First-principles data

r²SCAN predicts that InMg$_{3}$ (space group I4/mmm) has a free-carrier plasma energy without interband screening of 8.02 eV, a minimum unscreened ħω_p over polarizations of 7.95 eV, an energy of the lowest plasmon mode of 11.31 eV, a plasmonic figure of merit −ε′/ε″ at 633 nm of 2.2, a fraction of incident sunlight absorbed by an opaque specimen of 14 % and a visible transmittance T$_{vis}$ at a film thickness of 10 nm of 19 %. HSE06 predicts that an As vacancy defect (Vac$_{As}$) in Zn$_{2}$YLaAs$_{2}$O$_{2}$ (space group P4mm) (site 1a: 0 0 0.46) has a transition level ε(-2/-3) measured from the VBM of 1.43 eV and a transition level ε(-2/-3) measured down from the CBM of 0.14 eV. r2SCAN+rVV10 with HSE06 band edges gives S on Se's site in ScPSe3S (space group P-1) (site 2i at 0.12 0.54 0.79, in the growth that favours it most) an E$_{form}$ at the VBM (q = 0) of 0.01 eV and an E$_{form}$ at the VBM (q = -2) of 4.61 eV. r²SCAN gives Sn2CaBaO6 (space group No. 31) a Fröhlich α (electrons) of 1.58, a stabilisation energy of the electron polaron of 99 meV, an electron polaron effective mass of 0.45 m_0 and a mean LO phonon frequency ω$_{LO}$ of 62 meV. B3LYP predicts that Pb$_{7}$O$_{7}$BBr$_{3}$ (space group C2/c) (remark: it relaxed far from the starting structure) has an E$_{form}$ of -1.5 eV per atom. r²SCAN predicts that Sr6Ta2O11 (space group P1) has a Fröhlich α (electrons) of 2.66, a stabilisation energy of the electron polaron of 166 meV, an electron polaron effective mass of 1.2 m_0 and a mean LO phonon frequency ω$_{LO}$ of 60 meV. r2SCAN+rVV10 gives a Sc(10$\bar{1}$0) contact to single-layer MoS$_{2}$ (remark: the sheet didn't stay whole) a rigid work of separation of 3.316 J/m^2, an interlayer distance of 1.751 Å, a contact work function of 3.695 eV and a vacuum level shift on adding the 2D layer of 1.295 eV. r2SCAN+rVV10 predicts that C22H20Ag2F6N4O6S2 (space group P-1) has an elastic stiffness constant C$_{11}$ of 18.2 GPa, an elastic stiffness constant C$_{12}$ of 11.8 GPa, an elastic stiffness constant C$_{13}$ of 12.0 GPa, an elastic stiffness constant C$_{22}$ of 27.3 GPa, an elastic stiffness constant C$_{23}$ of 18.2 GPa and an elastic stiffness constant C$_{33}$ of 34.8 GPa.